crystal	symmetry	method	remark	result
monoclinic Fe2Y2Si2C	C2/m, monoclinic	DFT (r2SCAN)	-	net magnetization 0.00 Bohr magnetons per atom
monoclinic Zn6Ba3Si4TeO20	C2/m, monoclinic	r²SCAN + SOC	-	valence-band spin splitting Δv 0.00 meV; VB spin-splitting coefficient α 0.00 eV Å; spin splitting of the conduction band 0.00 meV; spin-splitting coefficient αCB 0.00 eV Å
orthorhombic In5Rh6Ca	Cmmm, orthorhombic	DFT (r2SCAN)	metallic, and in good metals electrons carry most of the heat	Pugh's ratio B/G 2.18; longitudinal elastic wave velocity (vl) 4.89 km/s; speed of sound (transverse waves) 2.61 km/s; Debye sound velocity vD 2.91 km/s; Debye characteristic temperature 338 K; minimum lattice thermal conductivity κ_min 0.86 W/mK
rhombohedral IrCsF6	R-3, rhombohedral	DFT (r2SCAN)	-	net magnetization 0.00 Bohr magnetons per atom